* In0.6875Al0.3125P/In0.25Ga0.75As on GaAs(001): HSE06 + SOC conduction band discontinuity ΔE$_{c}$ (positive if higher in In$_{0.25}$Ga$_{0.75}$As) -0.536 eV, valence band discontinuity ΔE$_{v}$ (positive if higher in In$_{0.6875}$Al$_{0.3125}$P) -0.651 eV, computed E$_{g}$(In$_{0.6875}$Al$_{0.3125}$P) 2.137 eV, computed E$_{g}$(In$_{0.25}$Ga$_{0.75}$As) 0.950 eV
* Al$_{0.5625}$Ga$_{0.4375}$As$_{0.8125}$Sb$_{0.1875}$/Ga$_{0.8125}$Al$_{0.1875}$As heterojunction, strained to GaAs (001): HSE06 + SOC conduction band discontinuity ΔE$_{c}$ (positive if higher in Ga0.8125Al0.1875As) -0.129 eV, valence band discontinuity ΔE$_{v}$ (positive if higher in Al$_{0.5625}$Ga$_{0.4375}$As$_{0.8125}$Sb$_{0.1875}$) 0.102 eV, computed E$_{g}$(Al$_{0.5625}$Ga$_{0.4375}$As$_{0.8125}$Sb$_{0.1875}$) 1.56 eV, computed E$_{g}$(Ga0.8125Al0.1875As) 1.53 eV
* Zn$_{0.75}$Mg$_{0.25}$S$_{0.3125}$Te$_{0.6875}$/Ga$_{0.625}$In$_{0.375}$As heterojunction, strained to InP (110): HSE06 + SOC (remark: this method failed a lab check: barrier for electrons) conduction band discontinuity ΔE$_{c}$ (positive if higher in Ga0.625In0.375As) -0.961 eV
* ZnSe/ZnSe0.75Te0.25 on GaAs(001): HSE06 + SOC conduction band discontinuity ΔE$_{c}$ (positive if higher in ZnSe$_{0.75}$Te$_{0.25}$) 0.071 eV, valence band discontinuity ΔE$_{v}$ (positive if higher in ZnSe) -0.457 eV, computed E$_{g}$(ZnSe) 2.318 eV, computed E$_{g}$(ZnSe$_{0.75}$Te$_{0.25}$) 1.932 eV
* NaTaO$_{3}$/LaAlO$_{3}$ heterojunction, strained to NaTaO$_{3}$ (001): a dielectric-dependent hybrid + SOC (remark: this method failed a lab check: barrier for electrons) conduction band discontinuity ΔE$_{c}$ (positive if higher in LaAlO$_{3}$) 1.320 eV
* Hg$_{0.1875}$Cd$_{0.8125}$S$_{0.875}$Se$_{0.125}$/Hg$_{0.0625}$Mg$_{0.9375}$S$_{0.8125}$Te$_{0.1875}$ heterojunction, strained to ZnSe$_{0.5625}$Te$_{0.4375}$ (001): HSE06 + SOC conduction band discontinuity ΔE$_{c}$ (positive if higher in Hg$_{0.0625}$Mg$_{0.9375}$S$_{0.8125}$Te$_{0.1875}$) 1.223 eV, valence band discontinuity ΔE$_{v}$ (positive if higher in Hg$_{0.1875}$Cd$_{0.8125}$S$_{0.875}$Se$_{0.125}$) 0.060 eV, computed E$_{g}$(Hg$_{0.1875}$Cd$_{0.8125}$S$_{0.875}$Se$_{0.125}$) 1.598 eV, computed E$_{g}$(Hg$_{0.0625}$Mg$_{0.9375}$S$_{0.8125}$Te$_{0.1875}$) 2.880 eV
* SrSnO$_{3}$/KSb$_{0.75}$Nb$_{0.25}$O$_{3}$ heterojunction, strained to SrSnO$_{3}$ (001): a dielectric-dependent hybrid + SOC (remark: this method failed a lab check: barrier for electrons) conduction band discontinuity ΔE$_{c}$ (positive if higher in KSb0.75Nb0.25O3) -1.382 eV
* Ga$_{0.875}$Al$_{0.125}$As/In$_{0.1875}$Ga$_{0.8125}$As$_{0.25}$P$_{0.75}$ heterojunction, strained to GaAs (110): HSE06 + SOC conduction band discontinuity ΔE$_{c}$ (positive if higher in In$_{0.1875}$Ga$_{0.8125}$As$_{0.25}$P$_{0.75}$) 0.0699 eV, valence band discontinuity ΔE$_{v}$ (positive if higher in Ga0.875Al0.125As) 0.222 eV, computed E$_{g}$(Ga0.875Al0.125As) 1.44 eV, computed E$_{g}$(In$_{0.1875}$Ga$_{0.8125}$As$_{0.25}$P$_{0.75}$) 1.73 eV
* ZnO/Mg0.125Zn0.875O on Mg0.125Zn0.875O(0001): HSE06 + SOC conduction band discontinuity ΔE$_{c}$ (positive if higher in Mg$_{0.125}$Zn$_{0.875}$O) 0.169 eV, computed E$_{g}$(ZnO) 2.47 eV, computed E$_{g}$(Mg$_{0.125}$Zn$_{0.875}$O) 2.74 eV
* GaSb/In$_{0.375}$Al$_{0.625}$As$_{0.5625}$Sb$_{0.4375}$ heterojunction, strained to GaSb (001): HSE06 + SOC conduction band discontinuity ΔE$_{c}$ (positive if higher in In$_{0.375}$Al$_{0.625}$As$_{0.5625}$Sb$_{0.4375}$) 0.025 eV, valence band discontinuity ΔE$_{v}$ (positive if higher in GaSb) 0.517 eV, computed E$_{g}$(GaSb) 0.589 eV, computed E$_{g}$(In$_{0.375}$Al$_{0.625}$As$_{0.5625}$Sb$_{0.4375}$) 1.132 eV
* InP0.25As0.75/InP0.625As0.375 heterojunction, strained to InP0.25As0.75 (001): HSE06 + SOC conduction band discontinuity ΔE$_{c}$ (positive if higher in InP0.625As0.375) 0.162 eV, valence band discontinuity ΔE$_{v}$ (positive if higher in InP0.25As0.75) 0.114 eV, computed E$_{g}$(InP0.25As0.75) 0.544 eV, computed E$_{g}$(InP0.625As0.375) 0.820 eV
* In$_{0.75}$Al$_{0.25}$P$_{0.5}$Sb$_{0.5}$/AlSb$_{0.8125}$P$_{0.1875}$ heterojunction, strained to InAs (001): HSE06 + SOC conduction band discontinuity ΔE$_{c}$ (positive if higher in AlSb0.8125P0.1875) 0.342 eV, valence band discontinuity ΔE$_{v}$ (positive if higher in In$_{0.75}$Al$_{0.25}$P$_{0.5}$Sb$_{0.5}$) 0.026 eV, computed E$_{g}$(In$_{0.75}$Al$_{0.25}$P$_{0.5}$Sb$_{0.5}$) 0.972 eV, computed E$_{g}$(AlSb0.8125P0.1875) 1.340 eV
* In$_{0.1875}$Al$_{0.8125}$As$_{0.125}$P$_{0.875}$/AlSb$_{0.3125}$P$_{0.6875}$ heterojunction, strained to GaAs (001): HSE06 + SOC conduction band discontinuity ΔE$_{c}$ (positive if higher in AlSb0.3125P0.6875) 0.063 eV, valence band discontinuity ΔE$_{v}$ (positive if higher in In$_{0.1875}$Al$_{0.8125}$As$_{0.125}$P$_{0.875}$) -0.650 eV, computed E$_{g}$(In$_{0.1875}$Al$_{0.8125}$As$_{0.125}$P$_{0.875}$) 2.012 eV, computed E$_{g}$(AlSb0.3125P0.6875) 1.424 eV
* GaAs/In$_{0.5625}$Ga$_{0.4375}$As$_{0.0625}$P$_{0.9375}$ heterojunction, strained to GaAs (001): HSE06 + SOC conduction band discontinuity ΔE$_{c}$ (positive if higher in In$_{0.5625}$Ga$_{0.4375}$As$_{0.0625}$P$_{0.9375}$) 0.071 eV, valence band discontinuity ΔE$_{v}$ (positive if higher in GaAs) 0.391 eV, computed E$_{g}$(GaAs) 1.304 eV, computed E$_{g}$(In$_{0.5625}$Ga$_{0.4375}$As$_{0.0625}$P$_{0.9375}$) 1.766 eV
* Si0.125Ge0.875/Al0.125Ga0.875As on Ge(110): HSE06 + SOC (remark: this method failed a lab check: barrier for electrons) conduction band discontinuity ΔE$_{c}$ (positive if higher in Al$_{0.125}$Ga$_{0.875}$As) 0.080 eV
* Ga$_{0.875}$In$_{0.125}$P/In$_{0.25}$Ga$_{0.75}$As$_{0.3125}$P$_{0.6875}$ heterojunction, strained to AlAs$_{0.375}$P$_{0.625}$ (001): HSE06 + SOC conduction band discontinuity ΔE$_{c}$ (positive if higher in In$_{0.25}$Ga$_{0.75}$As$_{0.3125}$P$_{0.6875}$) -0.007 eV, valence band discontinuity ΔE$_{v}$ (positive if higher in Ga0.875In0.125P) -0.227 eV, computed E$_{g}$(Ga0.875In0.125P) 2.073 eV, computed E$_{g}$(In$_{0.25}$Ga$_{0.75}$As$_{0.3125}$P$_{0.6875}$) 1.839 eV
* Ba0.5Sr0.5HfO3/KTa0.5Nb0.5O3 on Sr0.5Pb0.5SnO3(001): a dielectric-dependent hybrid + SOC (remark: this method failed a lab check: barrier for electrons) conduction band discontinuity ΔE$_{c}$ (positive if higher in KTa$_{0.5}$Nb$_{0.5}$O$_{3}$) -2.418 eV
* Ga$_{0.9375}$Al$_{0.0625}$As/GaP$_{0.6875}$As$_{0.3125}$ heterojunction, strained to GaAs (001): HSE06 + SOC conduction band discontinuity ΔE$_{c}$ (positive if higher in GaP0.6875As0.3125) 0.144 eV, valence band discontinuity ΔE$_{v}$ (positive if higher in Ga0.9375Al0.0625As) 0.139 eV, computed E$_{g}$(Ga0.9375Al0.0625As) 1.37 eV, computed E$_{g}$(GaP0.6875As0.3125) 1.66 eV
* In0.125Al0.875Sb/GaAs0.0625Sb0.9375 on In0.125Al0.875Sb(001): HSE06 + SOC conduction band discontinuity ΔE$_{c}$ (positive if higher in GaAs$_{0.0625}$Sb$_{0.9375}$) -0.767 eV, valence band discontinuity ΔE$_{v}$ (positive if higher in In$_{0.125}$Al$_{0.875}$Sb) -0.454 eV, computed E$_{g}$(In$_{0.125}$Al$_{0.875}$Sb) 1.489 eV, computed E$_{g}$(GaAs$_{0.0625}$Sb$_{0.9375}$) 0.268 eV
* In0.3125Ga0.6875As0.75Sb0.25/In0.25Al0.75As0.5Sb0.5 on InP(001): HSE06 + SOC conduction band discontinuity ΔE$_{c}$ (positive if higher in In$_{0.25}$Al$_{0.75}$As$_{0.5}$Sb$_{0.5}$) 0.813 eV, valence band discontinuity ΔE$_{v}$ (positive if higher in In$_{0.3125}$Ga$_{0.6875}$As$_{0.75}$Sb$_{0.25}$) 0.137 eV, computed E$_{g}$(In$_{0.3125}$Ga$_{0.6875}$As$_{0.75}$Sb$_{0.25}$) 0.495 eV, computed E$_{g}$(In$_{0.25}$Al$_{0.75}$As$_{0.5}$Sb$_{0.5}$) 1.44 eV
* ZnTe/MgSe0.8125Te0.1875 on GaSb(001): HSE06 + SOC conduction band discontinuity ΔE$_{c}$ (positive if higher in MgSe$_{0.8125}$Te$_{0.1875}$) -0.246 eV, valence band discontinuity ΔE$_{v}$ (positive if higher in ZnTe) 1.248 eV, computed E$_{g}$(ZnTe) 1.959 eV, computed E$_{g}$(MgSe$_{0.8125}$Te$_{0.1875}$) 2.961 eV
* MgS0.8125Se0.1875/Hg0.1875Zn0.8125S on ZnSe(001): HSE06 + SOC conduction band discontinuity ΔE$_{c}$ (positive if higher in Hg$_{0.1875}$Zn$_{0.8125}$S) -0.867 eV, valence band discontinuity ΔE$_{v}$ (positive if higher in MgS$_{0.8125}$Se$_{0.1875}$) -0.906 eV, computed E$_{g}$(MgS$_{0.8125}$Se$_{0.1875}$) 4.103 eV, computed E$_{g}$(Hg$_{0.1875}$Zn$_{0.8125}$S) 2.331 eV
* Si$_{0.625}$Ge$_{0.3125}$Sn$_{0.0625}$/Ge$_{0.125}$Si$_{0.875}$ heterojunction, strained to Si (110): HSE06 + SOC conduction band discontinuity ΔE$_{c}$ (positive if higher in Ge0.125Si0.875) 0.095 eV, valence band discontinuity ΔE$_{v}$ (positive if higher in Si$_{0.625}$Ge$_{0.3125}$Sn$_{0.0625}$) 0.434 eV, computed E$_{g}$(Si$_{0.625}$Ge$_{0.3125}$Sn$_{0.0625}$) 0.487 eV, computed E$_{g}$(Ge0.125Si0.875) 1.016 eV
* β-Ga0.75Al1.25O3/β-Ga0.5Al1.5O3 heterojunction, strained to β-Ga0.5Al1.5O3 (001): a dielectric-dependent hybrid + SOC conduction band discontinuity ΔE$_{c}$ (positive if higher in β-Ga0.5Al1.5O3) 0.195 eV, computed E$_{g}$(β-Ga0.75Al1.25O3) 6.755 eV, computed E$_{g}$(β-Ga0.5Al1.5O3) 7.041 eV